Simulation summary

triclinic C$_{22}$H$_{30}$FeO$_4$ (space group No. 2)
functional: r2SCAN+rVV10
electron effective mass: 19.00 m₀

rhombohedral Ba$_3$Lu$_4$O$_9$ (barium lutetium oxide) (space group No. 148)
functional: r2SCAN+rVV10
electron effective mass: 0.49 m₀

Ag2TeBr6 (space group R-3)
functional: r2SCAN+D3(BJ)
remark: doubtful
electron effective mass: 2.47 m₀

cubic Rb$_4$YNp$_3$O$_{12}$ (rubidium yttrium neptunium oxide) (space group No. 229)
functional: DFT-r2SCAN
electron effective mass: 2.70 m₀

tetragonal BaIr$_4$In$_2$Sn$_4$ intermetallic (space group No. 121)
functional: DFT-r2SCAN
electron effective mass: 0.69 m₀

cubic Bi$_{12}$RuO$_{20}$ (bismuth ruthenium oxide) (space group No. 197)
functional: DFT-r2SCAN
electron effective mass: 1.00 m₀

cubic K$_2$NpSbO$_6$ (space group No. 225)
functional: DFT-r2SCAN
electron effective mass: 1.60 m₀

triclinic C$_5$H$_9$NO$_3$S (space group No. 1)
functional: PBEsol+D3(BJ)
electron effective mass: 3.05 m₀